With r2SCAN+rVV10, we obtain for RbF·2H2O in Pmc2_1 a ΔH_f of -1.54 eV per atom. Calculations on Cu2SiSe4 in I-42m with SOGGA yield an average volume per atom of 20.6 Å³/atom. Calculations on WSeS (tungsten sulfoselenide) in P-3m1 with r2SCAN+rVV10 yield an average volume per atom of 19.3 Å³/atom. With r2SCAN, we obtain for AgReF6 in R-3 an energy above the hull (EAH) of 0.0 meV per atom, an atomization energy per atom of 4.05 eV per atom, a D_calc of 5.49 g/cm^3 and a formation energy per atom including spin-orbit coupling of -2.082 eV per atom. Calculations on Ti2Nb3Ru in P6_3/mmc with r2SCAN yield a ΔH_f of -0.06 eV per atom. With HSE06, we obtain for B1 rubidium chloride a clamped-ion dielectric permittivity ε(∞) of 2.25, a refractive index (RI) of 1.50, a birefringence of 0.000, a R (below E_g) of 0.040 and an α_e of 4.92 Å³ per formula unit. Experiment gives it an electronic permittivity of 2.231 (at 589 nm, at sodium D line, not extrapolated to infinite wavelength) and a refractive index of 1.46 (at 10600 nm). With r2SCAN, we obtain for BaMg7Zn5 in Imm2 an ε′(633 nm) of -26 and an imaginary permittivity ε″ at 633 nm of 23. With r2SCAN, we obtain for Fe5Al3 in Im-3m a max. atomic moment of 2.75 μ_B, a magnetization of 1.41 T, an absolute DOS spin polarization at E_F of 50 % and a FM stabilisation energy against the most favourable competing order of 22 meV per magnetic atom. With HSE06, we obtain for Tl2PbNiO6 in C2 a calculated E_gap of 0.36 eV. With r2SCAN, we obtain for a film of TiSi on ZnSe(110) an energy per unit interface area of 0.83 J m-2. With r2SCAN, we obtain for Mo3Ni in Cmmm a volume-specific absorption cross-section σ_abs/V of a small sphere in H₂O (400–700 nm) of 8.9 μm²/μm³ and a volume-specific absorption cross-section σ_abs/V of a small sphere in H₂O (700–1350 nm) of 3.4 μm²/μm³. Calculations on MgAl2O4 in Cmcm with r2SCAN yield an electron Fröhlich parameter α_e of 1.95, an e⁻ polaron binding energy of 182 meV, an electron-polaron mass m_pol of 0.56 m0, a Fröhlich electron-phonon coupling parameter for holes of 5.09, a binding energy of the hole polaron of 493 meV and an average energy of the polar longitudinal-optic modes of 91 meV. Calculations on TlIn2UCl8 in P2/m with r2SCAN+rVV10 shifted to the HSE06 gap yield a long-wavelength index of refraction of 2.21, a clamped-ion dielectric permittivity ε(∞) of 4.88, an index of refraction at 589 nm of 1.96, a static electronic birefringence of 0.380, a birefringence (λ = 589 nm) of 0.366 and an E_onset (direct absorption, α = 1/μm) of 1.21 eV. With r2SCAN+rVV10, we obtain for Ba2CaYSe4 in P2/m a stiffness matrix element C46 of 16.2 GPa. Calculations on GdAl22O34 in P-1 with r2SCAN yield an average Bader volume of Gd of 28.5 Å^3, an average Bader volume of Al of 3.3 Å^3 and an average Bader volume of O of 14.3 Å^3. Calculations on Pbcn Mo2C(010) grown on Im-3m Ta(110) with r2SCAN+rVV10 yield a work of separation (WoS) of 5.14 J m-2, a shortest nearest-neighbor distance across the interface of 2.11 Å and a CPD of -0.54 eV.